Calculated properties

α-BiB3O6 (C2) by PBE => magnetic moment per atom 0.0 μ_B/atom
monoclinic Li₂YScO₄ (P2₁/m) by r²SCAN => volume per atom 11 Å^3/atom
Na4Al3Ge3O12Cl (P-43n) by r²SCAN => high-frequency dielectric constant 2.33, frequency of the softest optical mode at the Brillouin-zone center 79 cm^-1, highest Γ-point phonon frequency including LO–TO splitting 949 cm^-1, mean wavenumber of the polar vibrational modes 174 cm^-1
Cd3In2O6 (C2/m) by r²SCAN => crystallographic density Dx 7.33 g cm⁻³, E_hull (compound itself excluded from the hull) 75 meV atom⁻¹, cohesive energy of the solid 3.74 eV/atom